Computed values

[r²SCAN+U] magnesium iron palladium oxide (MgFe2PdO6) (Pna21): cell volume per atom = 11 Å^3/atom